DFT results

orthorhombic Cl2HfI2 [Cmmm] by r2SCAN+rVV10 → magnetic moment per formula unit 0.00 μB
Pt3Ge2 [Cmcm] by DFT-PBEsol → net moment 0.00 μB/formula unit
hexagonal GeSc2Tc3 [P6_3/mmc] by DFT-r2SCAN → magnetic moment 0.00 μB per formula unit
cubic CdNi27Si26 [Pm-3m] by DFT-r2SCAN → net magnetic moment 0.00 μB/formula unit
tetragonal Ba2Cl2Cu3O4 [I4/mmm] by r2SCAN0 → magnetic moment per formula unit 1.00 μB
orthorhombic Fe2Pb2SnV [Amm2] by GAM (remark: another spin order may be lower) → total magnetic moment 6.02 μB per formula unit
orthorhombic Fe5Si [Cmmm] by TM → magnetic moment per formula unit 11.19 μB
monoclinic Ca3CeMn4O12 [Pm] by r2SCAN+U → net magnetisation 14.0 μB per formula unit
monoclinic Hf2S4Se2V [C2/m] by r2SCAN+rVV10 (remark: another spin order may be lower) → total spin moment per formula unit 1.02 μB
orthorhombic Sn4TiZr [F222] by r2SCAN+rVV10 → magnetic moment 0.00 μB per formula unit
TiRhPt6BeSi [Cmmm] by DFT-r2SCAN → total magnetic moment 0.00 μB/formula unit
monoclinic Br4CrV [C2/c] by r2SCAN+U+rVV10 → net moment per formula unit 0.00 μB
SnReSe4 [P2/m] by DFT-r2SCAN (remark: another spin order may be lower) → total spin moment 1.9 μB per formula unit
tetragonal FeMnNi6 [P4/mmm] by DFT-PBE → magnetic moment 9.91 μB per formula unit
hexagonal B3C13K2 [P6/mmm] by DFT-r2SCAN → net moment per formula unit 0.00 μB
cubic BaCaInO6Ru [F-43m] by DFT-HSE06 (remark: not the ground state) → total spin moment 3.0 μB/formula unit
tetragonal CaCl2Cu2O4Sr2 [I4/mmm] by DFT-r2SCAN → net magnetic moment 0.00 μB/formula unit
orthorhombic O6SrV3 [Immm] by DFT-r2SCAN (remark: the magnetic order is undecided) → magnetic moment 2.0 μB/formula unit
rhombohedral BrEuF6P [R3m] by r2SCAN+rVV10 (remark: the magnetic order is undecided) → total magnetic moment 7.00 μB/formula unit
monoclinic Cu2P2SSe [Cc] by DFT-r2SCAN → magnetic moment 0.00 μB/formula unit
rhombohedral F6GeNi [R-3] by r2SCAN+U → magnetic moment 0.00 μB per formula unit
monoclinic Ga3In2P3Te3 [Cm] by DFT-HSE06 → net moment per formula unit 0.00 μB
trigonal Al17N17Sc3 [P3m1] by DFT-r2SCAN → magnetic moment 0.00 μB per formula unit
B11 TiAg [P4/nmm] by DFT-r2SCAN → net magnetisation 0.00 μB per formula unit
tetragonal AuHf [P4/nmm] by DFT-PBE → net magnetisation 0.00 μB per formula unit
CoAsTe [P213] by r2SCAN+rVV10 → total spin moment 0.00 μB/formula unit
monoclinic Br6InPuRb2 [P2_1/c] by r2SCAN+U → total magnetic moment per formula unit 5.0 μB
PuIrGe2 [Immm] by DFT-r2SCAN → total magnetic moment per formula unit 0.00 μB
orthorhombic F5HgNa3 [Cmmm] by DFT-r2SCAN → net magnetic moment 0.00 μB/formula unit
tetragonal Ir5Sb2Si [I4/mcm] by DFT-r2SCAN → net magnetic moment 0.00 μB/formula unit
Ag3PS4 [Pmn21] by DFT-r2SCAN → net moment per formula unit 0.00 μB
hexagonal B5Ca3La3O15 [P6_3mc] by r2SCAN0 → total magnetic moment 0.00 μB per formula unit